Calculations on a (010)-oriented surface of Mg₃ZnO₄ [Pmmm] (MgZnO₂-terminated, with Mg₂O₂ beneath and, on the other side, Mg₂O₂-terminated, with MgZnO₂ beneath) with r2SCAN yield a mean surface excess energy per unit area of 1.03 J m-2, an unoccupied surface-state position below the conduction band edge of 0.64 eV and a half the trace of the mean surface stress tensor (tensile positive) of 3.7 N/m.
Calculations on a (100)-oriented surface of Mg₃W₂Al₁₈ [Fd3̄m] (terminated by 2 Al, with 4 Al (out of MgAl₄) and 2 Al beneath and, on the other side, terminated by Mg (out of MgAl₄), with 4 Al beneath) with r2SCAN yield a mean surface excess energy per unit area of 1.18 J m-2 and a half the trace of the mean surface stress tensor (tensile positive) of 2.4 N/m.
Calculations on the (110) surface of Cu2HgSnTeS3 [Cm] (ending in Hg over Te and, on the other side, ending in S over Cu) with r2SCAN yield a mean surface excess energy per unit area of 0.46 J m-2 and a half the trace of the mean surface stress tensor (tensile positive) of 0.9 N/m.
With r2SCAN, we obtain for the (110) surface of Hf2ZrN [Cmmm] (ending in Hf over N and, on the other side, ending in Zr over Hf) a mean surface excess energy per unit area of 2.30 J m-2 and a half the trace of the mean surface stress tensor (tensile positive) of 1.4 N/m.
With r2SCAN, we obtain for the (001) surface of Pt3AgZn2 [P4/mmm] (ending in Pt over Zn and, on the other side, ending in Ag over Pt) a mean surface excess energy per unit area of 1.44 J m-2 and a half the trace of the mean surface stress tensor (tensile positive) of 2.0 N/m.
With r2SCAN, we obtain for a (110)-oriented surface of Ca₃Ir₄Ge₄ [I4̄3m] (Ir-terminated, with Ge beneath and, on the other side, CaIr₂Ge₂-terminated, with Ir beneath) a mean surface excess energy per unit area of 1.32 J m-2 and a half the trace of the mean surface stress tensor (tensile positive) of 0.7 N/m.
With r2SCAN, we obtain for the (100) surface of Ca4PtZn3 [Pmm2] (ending in Ca2PtZn over Ca2Zn2 and, on the other side, ending in Ca2Zn2 over Ca2PtZn) a mean surface excess energy per unit area of 0.77 J m-2 and a half the trace of the mean surface stress tensor (tensile positive) of 0.3 N/m.
With r2SCAN, we obtain for the (110) surface of BiCu3S4 [I-42m] (ending in half a plane of S over 2 Cu and, on the other side, ending in half a plane of S over BiCuS2) a mean surface excess energy per unit area of 0.40 J m-2 and a half the trace of the mean surface stress tensor (tensile positive) of 0.4 N/m.
With r2SCAN+rVV10, we obtain for the (010) surface of La4PSe3 [Cmmm] (ending in La over 2 Se and, on the other side, ending in La2PSe over La) a mean surface excess energy per unit area of 0.77 J m-2 and a half the trace of the mean surface stress tensor (tensile positive) of 1.1 N/m.